First-principles data

- Co6PdNi5 [Immm]: r2SCAN meta-GGA formation energy per atom 0.00 eV per atom
- tetragonal Ti$_{4}$ZrCu [P4/mmm]: DFT-LDA formation energy per atom -0.03 eV per atom
- tetragonal CaPd$_{2}$GeSi [I4mm]: HSE06 hybrid DFT (remark: doubtful: it includes the strain energy of another functional's geometry) formation energy per atom -0.83 eV per atom
- Mg6Ir11B5 [Pmm2]: r2SCAN meta-GGA formation energy per atom -0.50 eV per atom